{"formula": "InBN2", "sg": "P-4m2, no. 115", "case": "at 3 GPa", "xc": "DFT-r2SCAN", "relative volume change [%]": -1.321}